Ba2GeO4 (space group I4/mmm, No. 139)
functional: LDA
cell volume: 198.3 Å³
number of atoms in the cell: 14

TaCo2Al (space group Fm-3m)
functional: PET-OMat-S (machine-learned potential)
cell volume (Z = 4): 210.2 Å³

CaPdGa (space group P21/c, No. 14)
functional: SevenNet-0 (machine-learned potential)
cell volume (Z = 4): 255.2 Å³
volume per atom: 21.27 Å³

Ba3GeTe (space group Pnma, No. 62)
functional: r²SCAN
cell volume: 850.4 Å³
number of atoms in the cell: 20

Ga6In2As7Sb (space group Cm, No. 8)
functional: PET-OMAD-S (machine-learned potential)
cell volume: 791.0 Å³
number of formula units Z: 2

Li3Ag2NpS6 (space group C2/m, No. 12)
functional: r²SCAN
cell volume (Z = 2): 445.7 Å³

CdHg4S5 (space group Cm, No. 8)
functional: HSE06
cell volume: 517.5 Å³
number of formula units Z: 2
volume per atom: 25.87 Å³

Ba4HfTi3O12 (space group I4mm)
functional: r2SCAN+rVV10
cell volume: 526.4 Å³
number of atoms in the cell: 40

Te7SCl2 (space group Cm, No. 8)
functional: r2SCAN+D4
cell volume: 728.6 Å³
number of formula units Z: 2
volume per atom: 36.43 Å³

Tl4H3F (space group I4/mmm, No. 139)
functional: r2SCAN+SOC
cell volume (16 atoms): 313.1 Å³
volume per atom: 19.57 Å³

Mg2AsBr (space group R3m, No. 160)
functional: PBE
cell volume (hexagonal axes, Z = 3): 358.6 Å³

C15 Laves phase TaV2
functional: MACE-MPA-0 (machine-learned potential)
cell volume: 363.3 Å³
number of formula units Z: 8